- AlRu2Ge (Pmma, orthorhombic): r2SCAN spectral extent of optical hyperbolicity 0.00 eV, interband ε2 averaged over 800–2500 nm 6.5
- Ba10Sb4O3 (I4/mmm, tetragonal): r²SCAN+rVV10 spectral extent of optical hyperbolicity 0.00 eV, interband ε2 averaged over 800–2500 nm 5.9